DFT results

Compound	Symmetry	Case	Method	Remark	Result
tetragonal Ca2PdCu3Sn4	P-4m2, tetragonal	-	r²SCAN	-	unscreened plasma energy of free electrons 5.52 eV; least unscreened plasma energy over polarisations 4.09 eV; lowest plasmon 12.56 eV; plasmonic quality −ε1/ε2 at 633 nm 1.1; sunlight absorbed by an opaque piece 34 %; daylight through a 10 nm film 46 %
orthorhombic Sr6PdAg5	Cmmm, orthorhombic	-	r²SCAN	-	volume 28.8 Å³/atom
CaB2Se4	Cccm	-	HSE	doubtful: it includes the strain energy of another functional's geometry	energy of formation -0.75 eV/atom
orthorhombic K2Pd3S4	Fddd, orthorhombic	-	r²SCAN	-	rms displacement at 298 K (S, a) 0.141 Å; rms displacement at 298 K (S, b) 0.149 Å; rms displacement at 298 K (S, c) 0.139 Å
monoclinic Sr2CaMoO6	P21/c, monoclinic	300 K	r²SCAN	-	lattice thermal conductivity 2.3 W/(m K); isotopically pure lattice thermal conductivity 2.3 W/(m K); lattice thermal conductivity in 100 nm grains 1.8 W/(m K); lattice thermal diffusivity 0.95 mm²/s; isochoric heat capacity 2.42 MJ/(m³ K); heat capacity weighted anharmonic linewidth percent of frequency 3.9
tetragonal ZrSiO4	I41/amd, tetragonal	vacancy–F complex (Va_Si–F_O)	HSE	F_O–v_Si can rearrange into a lower defect; v_Si(0) can rearrange into a lower defect; the host may rearrange around v_Si(0); v_Si can rearrange into a lower defect	binding energy (positive if they attract) (between neutral defects) 5.95 eV
monoclinic C13H18BrClO3	P21, monoclinic	-	r²SCAN+rVV10	-	field gradient Vzz (Br) 69.7 ×10²¹ V/m²; field gradient's asymmetry (Br) 0.02; quadrupole coupling size (Br) 520 MHz; highest NQR line (Br) 260 MHz; field gradient Vzz (Cl) 32.9 ×10²¹ V/m²; field gradient's asymmetry (Cl) 0.01
monoclinic RbFeS2	C2/c, monoclinic	-	r²SCAN+rVV10	-	mean Bader charge (Rb) 0.84 e; mean Bader charge (Fe) 1.10 e; mean Bader charge (S) -0.97 e
monoclinic SrPd(PO4)2	C2/c, monoclinic	-	r²SCAN	-	gap slope with pressure 11.3 meV/GPa; theoretical gap slope with log volume -0.81 eV; theoretical least direct gap slope with log volume -1.26 eV; hydrostatic bulk modulus 72.0 GPa
CaCoZnP	P4/nmm	-	r²SCAN	-	electrons per atom (filled shells, Co 3d) 8.0; band centre from the Fermi level (filled shells, Co 3d) -2.35 eV; electrons per atom (filled shells, Zn 3d) 10; band centre from the Fermi level (filled shells, Zn 3d) -7.38 eV; electrons per atom (filled shells, P 3p) 4.1; band centre from the Fermi level (filled shells, P 3p) -4.46 eV
monoclinic C15H12Br2N2O3	Cc, monoclinic	-	HSE	-	theoretical least direct gap 3.27 eV; theoretical band gap with spin-orbit coupling 3.18 eV
tetragonal Y2MnRuSi2	P-4m2, tetragonal	-	r²SCAN + spin-orbit coupling	-	magnetic anisotropy constant 1.27 MJ/m³; magnetic anisotropy energy 0.90 meV per magnetic atom; magnetic anisotropy field 9.7 T; magnetic hardness parameter 3.86; bound on the energy product 21 kJ/m³; spin magnetisation 0.33 T
hexagonal ordered Zr2Ga0.5Al0.5C	P-6m2, hexagonal	-	r²SCAN	-	elastic constant (C11) 278 GPa; elastic constant (C12) 69.3 GPa; elastic constant (C13) 68.9 GPa; elastic constant (C33) 237 GPa; elastic constant (C44) 91.3 GPa
rhombohedral PbMnCl6	R-3m, rhombohedral	-	r²SCAN+U+rVV10	-	distance to the next valence band of its spin 0.05 eV
triclinic Zn2FeWO6	P1, triclinic	-	r²SCAN+U	-	electron mass (at 10° from [110]) 1.1 m_e; electron mass (at 9° from [1−10]) 1.4 m_e; electron mass (normal to the ab plane) 23 m_e
monoclinic Cs3ReN3	P21/c, monoclinic	-	an optimally tuned hybrid (PBE-based, with a spin-orbit correction)	-	theoretical excess of the least direct gap over the band gap, by the optimally tuned hybrid 0.01 eV
tetragonal ordered MgSe0.2S0.8	I4/mmm, tetragonal	Li atom occupying a Mg lattice site (Li_Mg), site 2a: 0 0 0	r²SCAN with HSE06 band edges	further charges may be stable	transition level above valence band (0/-1) 0.54 eV; transition level below conduction band (0/-1) 2.98 eV
orthorhombic CaPd5Au6	Cmmm, orthorhombic	-	r²SCAN	-	colour CIELAB (L*) 77; colour CIELAB (a*) 3; colour CIELAB (b*) 0.00; colour CIELAB (C*) 3
BaCa4Zn2	Cmmm	-	r²SCAN	-	volume 35.8 Å³/atom
hexagonal LaZnSi	P-6m2, hexagonal	+2% isotropic strain within the (0001) plane	LDA	-	lowest optical phonon at the zone centre (negative if imaginary) 105.9 cm⁻¹
tetragonal Ta2OsB2	P4/mnc, tetragonal	-	r²SCAN	-	plasma frequency 3.22 eV; rms Fermi velocity 3.51 ×10⁵ m/s; resistivity times mean free path 17.9 ×10⁻¹⁶ Ω m²; lowest plasma frequency 3.14 eV; highest plasma frequency 3.38 eV; resistivity times mean free path along best axis 16.1 ×10⁻¹⁶ Ω m²
monoclinic AlP2O6F	C2/c, monoclinic	-	r²SCAN	-	energy above hull 89 meV/atom; cohesive energy 5.47 eV/atom; density 2.74 g/cm³
rhombohedral Ca2MgNi16	R3m, rhombohedral	-	r²SCAN	-	energy of formation -0.06 eV/atom
cubic La12Co6Cu	Im-3, cubic	-	r²SCAN	-	volume 27.2 Å³/atom